DFT results

## La3Zn2Al (space group P-3m1)
r2SCAN results
unscreened plasma energy of free electrons: 3.05 eV
lowest plasmon: 11.85 eV
plasmonic quality −ε1/ε2 at 633 nm: 0.15
sunlight absorbed by an opaque piece: 38 %
daylight through a 10 nm film: 19 %
width of hyperbolic range: 0.00 eV

## Co3ZnIn2 (space group P4/mmm)
r2SCAN results
remark: With all its spins parallel, the crystal lies 21 meV per spin above this order in r2SCAN, which is far less than in the model. So its spins don't follow the model, and none of these values can be relied on
Curie Weiss temperature: -991 K

## YPt4Ge12 (space group Im-3)
r2SCAN results
unscreened plasma energy of free electrons: 3.62 eV
lowest plasmon: 17.36 eV
sunlight absorbed by an opaque piece: 39 %
daylight through a 10 nm film: 25 %
mean interband ε2 from 800 to 2500 nm: 51

## Ta2Nb2CN3 (space group P-3m1)
PBEsol+DMFT results
largest lasting moment of a d shell in the paramagnet: 0.068 μB
largest instantaneous moment of a d shell: 1.645 μB

## Na3Yb2CrO6 (space group C2/m)
r2SCAN+U results
field gradient Vzz (Cr): -0.38 ×10²¹ V/m²
field gradient's asymmetry (Cr): 0.21
quadrupole coupling size (Cr): 1.39 MHz
highest NQR line (Cr): 0.699 MHz

## Ce2Br5 (space group P21/m)
PBEsol+SOC results
net moment: 0.4 μB per atom

## ZnIrF6 (space group R-3)
r2SCAN results
calculated band gap: 0.5 eV

## HfSnS3 (space group Pnma), at 300 K
r2SCAN+rVV10 results
frequency below which heat is carried (50%): 39 cm-1
frequency below which heat is carried (90%): 109 cm-1

## SrPdAuSn2 (space group P4/nmm)
r2SCAN results
states at the Fermi level per eV per atom of its element (Sr 4d): 0.47
states at the Fermi level per eV per atom of its element (Pd 4d): 0.23
states at the Fermi level per eV per atom of its element (Au 5d): 0.12
states at the Fermi level per eV per atom of its element (Sn 5s): 0.064
states at the Fermi level per eV per atom of its element (Sn 5p): 0.55

## Ca3Fe2Ge3O12 garnet
r2SCAN with spin–orbit coupling results
orbital moments (spins along a, Fe): 0.011 μB

## ScN(100)/CsHgF3(100) junction
r2SCAN+rVV10 results
work of separation: 2.09 J/m²
shortest distance across: 2.22 Å
interface dipole: -0.569 eV

## NdHoB2N4 (space group R32)
r2SCAN results
energy of formation: -1.6 eV per atom

## FeRhAl2 (space group P4/mmm)
SCAN+rVV10 results
remark: doubtful
volume: 13 Å³ per atom

## Cs2AuCl (space group Fm-3m)
r2SCAN results
volume: 38 Å³ per atom

## ScHgZnAl (space group F-43m)
HSE06 results
lowest optical phonon at the zone centre (negative if imaginary): 107.4 cm⁻¹

## HfFe (space group Cmcm)
r2SCAN with spin-orbit coupling, self-consistent results
self-consistent anisotropy constant K in r2SCAN: 1.44 MJ/m³
self-consistent anisotropy energy per magnetic atom in r2SCAN: 0.301 meV